Simulation summary

According to DFT-HSE06, CsKCuBrCl6 (space group P42/mmc) has a volume of the unit cell (20 atoms) of 631.8 Å³ and a volume per atom of 31.59 Å³.
According to revPBE+D3, antifluorite K2O has a volume of the unit cell (Z = 4) of 261.8 Å³.
At the vdW-DF2 level, trigonal WSnS2Se2 (space group P-3m1, No. 164) shows a volume of the unit cell (Z = 1) of 147.9 Å³ and a volume per atom of 24.65 Å³.
At the DFT-PBEsol level, NiAs-type TiAs (space group P63/mmc, No. 194) shows a volume of the unit cell of 68.46 Å³, a number of formula units Z of 2 and a volume per atom of 17.12 Å³.